{"compound": "Ga4PBi3", "space_group": "P-43m", "method": "r2SCAN", "R(589 nm) [%]": 38.14, "refractive index n (λ = 589 nm)": 3.656, "extinction coefficient k at 589 nm": 1.401, "refractive index n (λ = 193 nm)": 0.925, "extinction coefficient k at 193 nm": 2.230}
{"compound": "TaCoPtAl", "space_group": "F-43m", "method": "r²SCAN-L", "R(589 nm) [%]": 51.27, "refractive index n (λ = 589 nm)": 3.986, "extinction coefficient k at 589 nm": 2.803, "refractive index n (λ = 193 nm)": 2.003, "extinction coefficient k at 193 nm": 2.457}
{"compound": "Sb2Te2Se", "space_group": "Immm", "method": "r2SCAN", "R(589 nm) [%]": 63.17, "extinction coefficient k at 589 nm": 4.292, "refractive index n (λ = 193 nm)": 1.147, "extinction coefficient k at 193 nm": 1.131}
{"compound": "CrRh2Pb", "space_group": "I4/mmm", "system": "biaxially strained by +2% in the (001) plane", "method": "PBEsol", "R(589 nm) [%]": 62.56, "refractive index n (λ = 589 nm)": 3.354, "extinction coefficient k at 589 nm": 4.108, "refractive index n (λ = 193 nm)": 1.646, "extinction coefficient k at 193 nm": 1.944}
{"compound": "Hf6Bi2P", "space_group": "P-62m", "system": "on the lattice of Ti6Bi2P", "method": "r2SCAN", "R(589 nm) [%]": 53.74, "refractive index n (λ = 589 nm)": 4.091, "extinction coefficient k at 589 nm": 3.075, "refractive index n (λ = 193 nm)": 2.003, "extinction coefficient k at 193 nm": 1.996}
{"compound": "Lu2BiO2", "space_group": "I4/mmm", "method": "r2SCAN", "remark": "doubtful", "R(589 nm) [%]": 5.835, "refractive index n (λ = 589 nm)": 0.760}
{"compound": "HfZr2PtAu2Al3", "space_group": "Amm2", "system": "-1.5% biaxial strain in the (001) plane", "method": "PBEsol", "R(589 nm) [%]": 51.24, "refractive index n (λ = 589 nm)": 3.352, "extinction coefficient k at 589 nm": 2.926, "refractive index n (λ = 193 nm)": 1.763, "extinction coefficient k at 193 nm": 2.135}
{"compound": "MnFeCo2Ge2", "space_group": "Pmc21", "system": "superlattice with 1/1 periodicity", "method": "PBEsol", "R(589 nm) [%]": 57.50, "refractive index n (λ = 589 nm)": 2.981, "refractive index n (λ = 193 nm)": 1.900, "extinction coefficient k at 193 nm": 2.298}